Computed values

PET-OMat-S (machine-learned potential) gives cadmium nickel oxide (CdNi₃O₄) (Pm3̄m, #221) a unit cell volume (8 atoms) of 85.70 Å³. r2SCAN+rVV10 predicts that rocksalt lanthanum monoxide (Fm3̄m, #225) has a volume of the unit cell (8 atoms) of 135.0 Å³.